Simulation summary

vertical ZrSe<sub>3</sub>/HfNBr heterostructure of monolayers by HSE06 with r2SCAN's spin-orbit shift -> computed band gap of HfNBr 2.97 eV, computed band gap of ZrSe<sub>3</sub> 1.22 eV
FrNb(PO4)2 (C2/m) by r2SCAN -> Nb 4d orbital occupancy per atom 2.5, centroid of the occupied Nb 4d PDOS (E<sub>VBM</sub> = 0) -4.75 eV, P 3p orbital occupancy per atom 1.0, centroid of the occupied P 3p PDOS (E<sub>VBM</sub> = 0) -4.93 eV, O 2p orbital occupancy per atom 5.0, centroid of the occupied O 2p PDOS (E<sub>VBM</sub> = 0) -2.78 eV
tetragonal CaNiRuGe<sub>2</sub> (No. 119), neutral Ni-on-Ge antisite defect (NiGe), 25 atoms per supercell by r2SCAN -> average outward displacement of the defect's nearest neighbors -0.072 Å, max. displacement of host atoms 0.122 Å
Li2BeGeO4 (I-4) by r2SCAN -> mass per unit volume 3.56 g cm⁻³, energy relative to competing phases 18 meV per atom, E<sub>coh</sub> 5.13 eV/atom
monoclinic Hg<sub>3</sub>ZrSe<sub>2</sub>Br<sub>6</sub> (No. 14) by r2SCAN+rVV10 -> energy above the ground-state hull 0.0 meV per atom, E<sub>coh</sub> 2.80 eV/atom, mass per unit volume 6.20 g cm⁻³, formation energy with SOC -0.925 eV/atom; vs measured: Hg3ZrSe2Br6 (phase not stated): density = 6.16 g/cm³ (calculated from lattice parameters, X-ray density)
ScRh2Ge (I4/mmm), (112) surface, ending in ScRh2Ge over ScRh2Ge by r2SCAN -> half the trace of the surface stress tensor (tensile positive) 2.5 N/m
amorphous ZrO2, interstitial Zn by HSE06 (remark: this method failed its lab check; a learned potential made the glass) -> standard deviation of the (+2/+1) charge transition level above the VBM across sites 0.38 eV, standard deviation of the (+1/0) charge transition level above the VBM across sites 0.33 eV, standard deviation of the (+2/0) charge transition level above the VBM across sites 0.35 eV
CaO(100)/AgAlS<sub>2</sub>(101) junction by r2SCAN+rVV10 with HSE06 band edges -> ΔE<sub>v</sub> (CaO relative to AgAlS<sub>2</sub>) -0.548 eV, ΔE<sub>c</sub> (CaO relative to AgAlS<sub>2</sub>) 1.57 eV
rhombohedral Pb<sub>2</sub>CdSnSe<sub>4</sub> (No. 160), -0.8% strain applied along the [0001] axis by r2SCAN -> wavenumber of the lowest-lying optical phonon at the Brillouin zone centre (negative if imaginary) 34.30 cm^-1
monoclinic La<sub>4</sub>B<sub>2</sub>CI<sub>5</sub> (No. 12) by r2SCAN+rVV10 -> elastic tensor component C<sub>44</sub> 17.8 GPa, elastic tensor component C<sub>55</sub> 21.2 GPa, elastic tensor component C<sub>66</sub> 13.3 GPa, elastic tensor component C<sub>15</sub> 1.8 GPa, elastic tensor component C<sub>25</sub> -9.0 GPa, elastic tensor component C<sub>35</sub> 1.1 GPa
C4H11NO6P2 (P-1) by r2SCAN+rVV10 -> O 2p orbital occupancy per atom 5.0, centroid of the occupied O 2p PDOS (E<sub>VBM</sub> = 0) -2.84 eV, N 2p orbital occupancy per atom 3.6, centroid of the occupied N 2p PDOS (E<sub>VBM</sub> = 0) -6.34 eV
triclinic Ca<sub>2</sub>TiWO<sub>6</sub> (No. 2) by r2SCAN+U -> W-site μ<sub>spin</sub> magnitude (incl. SOC) 0.81 μ_B
orthorhombic LaYPt<sub>2</sub> (No. 38) by r2SCAN -> electric field gradient V<sub>zz</sub> at La -2.37 ×10²¹ V/m², magnitude of the La quadrupole coupling constant 11.8 MHz, highest zero-field quadrupole resonance frequency of the La nuclei 2.53 MHz, electric field gradient V<sub>zz</sub> at Y 1.35 ×10²¹ V/m², Y-site field-gradient asymmetry parameter 0.81
tetragonal Sr<sub>4</sub>SiP<sub>4</sub> (No. 137), T/K = 600 by r2SCAN+rVV10 -> median mean free path (MFP) of heat-conducting phonons 41 nm, median group velocity of heat-carrying phonons 2.8 km s⁻¹, median relaxation time τ of the heat carriers 13 ps
Na2LiCu3C6 (R32) by PET-OMat-S+D3(BJ) (machine-learned potential) -> elastic stiffness c44 2.81 GPa, ν<sub>VRH</sub> 0.292
orthorhombic Ag<sub>2</sub>FeGeSe<sub>4</sub> (No. 31), (110) surface plane, outermost layer Fe, subsurface Se by r2SCAN -> half the trace of the surface stress tensor (tensile positive) -0.1 N/m
hexagonal Cs<sub>2</sub>SrPb(CO<sub>3</sub>)TeF<sub>2</sub> (No. 187) by r2SCAN -> computed bandgap 1.67 eV
monoclinic K<sub>2</sub>CdMnBr<sub>6</sub> (No. 14) by r2SCAN+U+rVV10 -> computed bandgap 2.71 eV
orthorhombic LaCuMg<sub>2</sub>S<sub>4</sub> (No. 63) by r2SCAN + SOC -> 900 K intrinsic carrier concentration 1e+16 cm^-3
tetragonal MnFe<sub>3</sub>Ga<sub>4</sub> (No. 123) by LDA -> formation energy per atom -0.16 eV/atom
orthorhombic Ba<sub>8</sub>Mn<sub>8</sub>O<sub>23</sub> (No. 38) by r2SCAN+U -> effective mass of holes in the c direction 8.4 mₑ, effective mass of holes in the b direction 23 mₑ
tetragonal MgIn<sub>2</sub>SnAs<sub>4</sub> (No. 121), under 1 GPa pressure by HSE06 -> wavenumber of the lowest-lying optical phonon at the Brillouin zone centre (negative if imaginary) 60.09 cm^-1
V3Fe8Al (P3m1) by r2SCAN + SOC -> magnetocrystalline anisotropy K -0.33 MJ/m³, μ₀M_spin 0.89 T
hexagonal Ca(OH)Cl (No. 186) by r2SCAN -> Kurtz–Perry effective second-harmonic generation coefficient d<sub>KP</sub> 0.51 pm/V, max. d<sub>SHG</sub> (all polarizations parallel) 1.11 pm/V, Miller's delta 0.093 pm/V